Crystal & Space group & Theory & Computed band gap [eV] \\
\hline
AsCaNiO$_{5}$ & P2$_{1}$2$_{1}$2$_{1}$, #19 & HSE & 1.85 \\